[r²SCAN] cesium gadolinium oxide CsGdO₂ [P6₃/mmc, No. 194] (remark: other calculations of this phase find no net moment): total spin moment = 7.0 μB/formula unit